First-principles data

ordered In0.75Ga0.25Te0.5Se0.5 [C2], -1.6% uniaxial strain parallel to [001] by PBEsol → energy relative to the unstrained cell 1.314 meV/atom, uniaxial stress, positive in tension -0.924 GPa
AgLuCa2Se4 [Cmmm] by r2SCAN+rVV10 → net moment 0.00 μB per atom
BePb2Tl2O4 [C2] by r²SCAN → theoretical band gap 2.10 eV
Cu2PbSrO4 [Imm2] by r²SCAN → spin polarisation of a current along its best direction 1 %, largest altermagnetic splitting 0.06 eV, mean altermagnetic splitting 0.013 eV, lead of the best altermagnetic order over the best other 37.1 meV per magnetic atom
BeCu3Li2 [R-3m] by PBEsol with the coupling to phonons → Sommerfeld coefficient γ 6.14 mJ/(mol K²)
Hf3ZrSe8 [C2/m], sheet, 1 layer by r2SCAN+D3(BJ) → cleavage energy 0.34 J/m²
Lu7Ru2Te2 [Imm2] by PBE → energy of formation -0.67 eV per atom
PdSrH2 [P4/mbm] by r²SCAN → resistivity at 300 K 26.6 μΩ cm
HfZrAs2Br2 [Pmm2] by r2SCAN+rVV10 → density 6.08 g/cm³, energy above competing phases 112 meV/atom, cohesive energy 4.84 eV/atom
ZnNi3 [I4/mmm] by r²SCAN → largest atomic moment 0.54 μB, magnetisation 0.34 T, size of the spin polarisation at Fermi level 43 %, lead of parallel spins over the best other order 11 meV per magnetic atom
SnCaAsBr3 [P3m1] by r2SCAN+rVV10 → volume 32.0 Å³ per atom
SbI3 [Immm] by rev-vdW-DF2 → net moment 0.00 μB per atom
Ga3MnZr5 [P63/mcm], double counting: fixed, kelvin: 600 by PBEsol+DMFT at 600 K with a fixed double counting → magnetic ions' share of the states at the poorer edge of the gap by DMFT, taken as 0 if there is no gap or a wide band sets it 0.0 %
Mg2GeTeBr4 [P-3m1] by r2SCAN+rVV10 → density 4.32 g/cm³, energy above competing phases 9 meV/atom, cohesive energy 3.31 eV/atom
rock-salt MgSe [Fm-3m], at 1.5 GPa by PBEsol on HSE06 bands with spin–orbit coupling → electron mobility at 300 K (mean over directions) 156.6 cm²/(V s), hole mobility at 300 K (mean over directions) 26.88 cm²/(V s)
PtSSe [P-3m1], ultrathin sheet, layer count 4 by PBE+D3(BJ) → cleavage energy 0.61 J/m²